First-principles data

| Crystal | Symmetry | Method | m<sub>n</sub>* at 11° to the bc-plane normal [m_e] | m<sub>e</sub>* at 11° from c [m_e] | Electron effective mass along the b axis [m_e] |
|---|---|---|---|---|---|
| SnP4O12 | C2/c | r²SCAN | 0.68 | 1.0 | 1.0 |